Computed values

Task: estimate the BLYP+D3(BJ) result for CuHg2GaSe4 (I-42m, tetragonal).
Answer: conventional cell volume 415.0 Å³ and number of formula units Z 2

Task: estimate the LDA result for PtCo2NiGe4 (Pm, monoclinic).
Answer: unit cell volume 107.9 Å³, number of atoms in the cell 8 and volume per atom 13.48 Å³

Q: What does r2SCANh give for Ga4SnO8 (C2/m, monoclinic)?
A: The unit cell volume (26 atoms) is 297.7 Å³ and the volume per atom is 11.45 Å³.

Q: What does SevenNet-l3i5 (machine-learned potential) give for Mn2IrCo2PdAl2 (P4mm, tetragonal)?
A: The cell volume V is 104.4 Å³, the number of atoms in the cell is 8 and the volume per atom is 13.05 Å³.

Task: estimate the PBE result for In2GaAlSb4 (P3m1, trigonal).
Answer: cell volume 265.9 Å³ and number of atoms in the cell 8

Q: What does HSE06 give for CaZrO3 (R-3, rhombohedral)?
A: The volume of the conventional unit cell (hexagonal axes) is 408.9 Å³ and the number of atoms in the cell is 30.

Q: What does EAM (force field) give for Co5Ni (Cmmm, orthorhombic)?
A: The volume of the unit cell is 133.4 Å³ and the number of formula units Z is 2.

Task: estimate the PBEsol result for WAlO4 (P-42_1m, tetragonal).
Answer: volume of the conventional unit cell 121.7 Å³ and number of atoms in the cell 12

Task: estimate the r2SCAN+U result for Pb2Fe2O5 (I4/mmm, tetragonal).
Answer: unit cell volume 309.8 Å³ and number of atoms in the cell 18

Task: estimate the PBE result for TaNbSe8 (P422, tetragonal).
Answer: volume of the unit cell (10 atoms) 233.0 Å³

Q: What does PET-OMat-S (machine-learned potential) give for RuWNiCuAl4 (Fmm2, orthorhombic)?
A: The unit cell volume is 877.9 Å³ and the number of atoms in the cell is 64.

Q: What does r2SCAN give for LaTaO4 (I4_1/amd, tetragonal)?
A: The volume of the unit cell is 397.3 Å³ and the number of formula units Z is 4.

Task: estimate the PBE result for ZrSiO4 (Pmc2_1, orthorhombic).
Answer: cell volume (Z = 2) 132.7 Å³

Task: estimate the r2SCAN result for Au5Ag (P-62m).
Answer: cell volume V 105.1 Å³ and number of atoms in the cell 6

Task: estimate the PET-OMAD-S (machine-learned potential) result for InS (I4/mcm, tetragonal).
Answer: unit cell volume (16 atoms) 384.3 Å³

Q: What does r2SCAN+rVV10 give for Cu2BeGeTe4 (I-42m, tetragonal)?
A: The unit cell volume (Z = 2) is 405.0 Å³ and the volume per atom is 25.31 Å³.

Task: estimate the HSE06 result for Ni5In2Sn (Cmmm, orthorhombic).
Answer: unit cell volume 223.6 Å³ and number of atoms in the cell 16

Q: What does r2SCAN give for FeCu3Al4 (P4/mmm, tetragonal)?
A: The unit cell volume (8 atoms) is 100.7 Å³.

Q: What does vdW-DF-cx give for AgSnSb (F-43m, cubic)?
A: The volume of the unit cell is 317.1 Å³ and the number of atoms in the cell is 12.

Q: What does PET-OMat-S (machine-learned potential) give for Ni4SiGe3 (Pmn2_1, orthorhombic)?
A: The cell volume is 212.2 Å³ and the number of formula units Z is 2.

Task: estimate the PET-MAD-S 1.6 (machine-learned potential) result for rock-salt BaO.
Answer: cell volume V 170.1 Å³ and number of formula units Z 4

Q: What does WC give for Al?
A: The unit-cell volume is 64.43 Å³ and the number of atoms in the cell is 4.

Q: What does r2SCAN give for LaPtAs (Cmcm, orthorhombic)?
A: The volume of the conventional unit cell (12 atoms) is 270.8 Å³ and the volume per atom is 22.57 Å³.

Q: What does r2SCAN+rVV10 give for Sc2Te2Se (C2/m, monoclinic)?
A: The cell volume is 547.4 Å³, the number of atoms in the cell is 20 and the volume per atom is 27.37 Å³.